Calculated properties

r²SCAN predicts that CoLa3C4 [C2/m, No. 12] has a real relative permittivity (n² − k²) at 633 nm of -1.2 and an imaginary dielectric function ε2(633 nm) of 13.
r²SCAN predicts that CrGaSe3 [Pnma, No. 62] has a closest Ga–Se contact distance of 2.38 Å and a closest Cr–Se contact distance of 2.56 Å.
SevenNet-l3i5+D3(BJ) (machine-learned potential) predicts that an isolated sheet of Bi2Sb2STe5 [Cm, No. 8] (1L nanosheet) has a cleaving energy of 0.42 J/m^2.
MACE-MPA-0+D3(BJ) (machine-learned potential) predicts that SnInAlSrO6 [R3, No. 146] has a formation energy from the elements of -2.45 eV per atom.
r2SCAN+rVV10 predicts that YTlSe2 [R-3m, No. 166] has a calculated band gap of 1.46 eV.
r²SCAN gives Ga2Ru4CrSc [P4/mmm, No. 123] an average Bader charge of Sc of 1.51 e, an average Bader charge of Cr of 0.88 e, an average Bader charge of Ru of -0.75 e and an average Bader charge of Ga of 0.30 e.
r²SCAN gives SnPdY2 [Amm2, No. 38] a n(Sn 5p) per atom summed over filled states of 3.2 and an occupied Sn 5p band center relative to the Fermi level of -2.16 eV.
r²SCAN gives ZnAuLa2Si2 [P-6m2, No. 187] a formation energy from the elements of -0.81 eV per atom.